Within r²SCAN, Y₂CdGe₂ [P4/mbm] is found to have an elastic compliance sum S11 + S12 at 0 K of 7.99 1/TPa, a s13(0 K) of -3.36 1/TPa and a s33(0 K) of 10.2 1/TPa.
trigonal tellurium was studied in r2SCAN+rVV10, where its elastic compliance sum S11 + S12 at 0 K equals 39.4 1/TPa, its s13(0 K) equals -12.9 1/TPa and its s33(0 K) equals 22.6 1/TPa.